Simulation summary

According to r2SCAN, Mg5Zn (No. 51) has a formation energy of -0.01 eV/atom.
According to r2SCAN, Gd3GaO6 (No. 36) has a compliances at 0 K (S11) of 5.00 1/TPa, a compliances at 0 K (S22) of 5.28 1/TPa, a compliances at 0 K (S33) of 4.34 1/TPa, a compliances at 0 K (S12) of -1.24 1/TPa, a compliances at 0 K (S13) of -1.22 1/TPa and a compliances at 0 K (S23) of -1.30 1/TPa.
At the r2SCAN level, SrCaGaSn (Amm2) shows a field gradient Vzz (Sr) of 2.40 ×10²¹ V/m², a field gradient's asymmetry (Sr) of 0.18, a quadrupole coupling size (Sr) of 17.7 MHz, a highest NQR line (Sr) of 2.94 MHz, a field gradient Vzz (Ca) of -0.62 ×10²¹ V/m² and a field gradient's asymmetry (Ca) of 0.72.
At the r²SCAN+rVV10 level, La5Bi3 (P63/mcm) shows a volume of 34.0 Å³/atom.
At the PET-MAD-S 1.6 (machine-learned potential) level, HfZr2Se3Te3 (No. 8) (remark: doubtful: it includes the strain energy of another functional's geometry) shows a formation energy of -1.30 eV/atom.
At the r2SCAN level, V3Rh3Pt2 (No. 47) shows a states at Fermi level with spin-orbit coupling of 0.78 per eV per atom and a cohesive energy with spin-orbit coupling of 5.51 eV/atom.
According to r²SCAN + spin-orbit coupling, p-type conduction in Bi2In2Se5 (No. 164) (remark: The undoped crystal's own electrons and holes change the coefficient by 10 μV/K or more up to 10²⁰ per cm³ at 300 K, up to 10²¹ at 600 K and up to 10²¹ at 900 K, and the second set's often at heavier doping and lower temperature too. Those values, of which some even have their sign reversed, hang on the overlap, and on giving electrons and holes the same relaxation time. r2SCAN can close a real gap. HSE06 gives these bands no gap) has a Seebeck coefficient at 300 K (doping 1e+18 per cm³) of 6 μV/K, a Seebeck coefficient at 300 K (doping 1e+20 per cm³) of 11 μV/K and a Seebeck coefficient at 300 K (doping 1e+21 per cm³) of 19 μV/K.
According to r2SCAN, CaCuP (0001) (No. 194) has a work function of 2.04 eV.